First-principles data

| Compound | Theory | Remark | Result |
|---|---|---|---|
| AuAl2 with Zn on 4 of 14 Al sites | DFT-r2SCAN | - | volume change vs. the unreacted elements 12.1 %; formation energy -0.386 eV/atom; decomposition energy (compound minus competing phases) 0.016 eV/atom |
| co-substituted Cu7In3 (Zn on 8/28 Cu sites, Pb on 4/12 In sites) | DFT-r2SCAN | it fails the test of stability | volume change vs. the unreacted elements -6.01 %; formation energy 0.0389 eV/atom; decomposition energy (compound minus competing phases) 0.0996 eV/atom |
| FeAl IMC | DFT-r2SCAN | - | volume change vs. the unreacted elements -16.3 %; formation energy -21.0 kJ/mol; decomposition energy (compound minus competing phases) 11.2 kJ/mol |
| co-substituted NiIn (Zn on 5/12 Ni sites, Al on 1/12 In sites) | DFT-r2SCAN | it fails the test of stability | volume change vs. the unreacted elements -3.95 %; formation energy -0.166 eV/atom; decomposition energy (compound minus competing phases) 0.059 eV/atom |